DFT results

Formula & Symmetry & System & expt. & Method & Result \\
\hline
beta-lithium arsenate & - & - & density 3.07 g/cm³ (orthorhombic, 288 K) & r2SCANh & calculated least direct gap 6.42 eV; calculated band gap with spin-orbit coupling 6.29 eV; density 3.23 g/cm³; energy above competing phases -148 meV/atom \\
I4/mcm KN3(100) on I41/a NbO2(100) & - & - & - & r2SCAN+rVV10 with HSE06 band edges & valence offset (film less substrate) -1.66 eV; conduction offset (film less substrate) 2.34 eV \\
ordered AgIn$_{0.5}$Ga$_{0.5}$O$_2$ & P2/c & 2/2 superlattice & - & SevenNet-l3i5 (machine-learned potential) & energy of formation -1.1 eV per atom \\
LuIr2 & Fd-3m & - & - & r²SCAN & wavelength (dip in reflectance) 700 nm; reflectance (dip in reflectance) 60 % \\